DFT results

Y2SeO6 (space group I-42m)
functional: MACE-MPA-0 (machine-learned potential)
bulk modulus B0: 131 GPa

PaBN (space group Cmcm)
functional: r²SCAN
bulk modulus B0: 238 GPa